Q: What does r2SCAN+U give for Mn1 O6 Se1 Sr1 [P312]?
A: The magnetic moment per formula unit is 0.00 μB.

Q: What does PBEsol+SOC give for C3 Cr1 Si1 Ti1 [P3m1] (remark: another spin order may be lower)?
A: The magnetic moment per formula unit is 1.78 μB.

Task: estimate the r2SCAN result for MnFePtNi9 [P4mm] (remark: another spin order may be lower).
Answer: magnetic moment per formula unit 13.66 μB

Task: estimate the vdW-DF-cx result for C14 ScMn₂ (remark: in its own antiferromagnetic order).
Answer: magnetic moment per formula unit 0.00 μB

Q: What does r2SCAN+U give for F6 Rb1 V1 Zn1 [Imma]?
A: The magnetic moment per formula unit is 0.00 μB.

Task: estimate the PBE result for Ge1 Se2 Sn1 [R3m].
Answer: magnetic moment per formula unit 0.00 μB

Task: estimate the r2SCAN result for NbMoCH [P4/mmm].
Answer: magnetic moment per formula unit 0.00 μB

Task: estimate the r2SCAN result for Ni4 Si4 Ti3 [Immm].
Answer: magnetic moment per formula unit 0.00 μB

Task: estimate the r2SCAN+U result for Mo1 O6 Rh2 [P4₂/mnm].
Answer: magnetic moment per formula unit 0.00 μB

Q: What does PBEsol give for As1 Ge1 Pa2 Te2 [P4₂/mmc]?
A: The magnetic moment per formula unit is 0.00 μB.

Q: What does r2SCAN give for As1 Cd1 K1 [P6₃/mmc]?
A: The magnetic moment per formula unit is 0.00 μB.

Task: estimate the r2SCAN result for Na2 Sn4 Sr1 [C2/c].
Answer: magnetic moment per formula unit 0.00 μB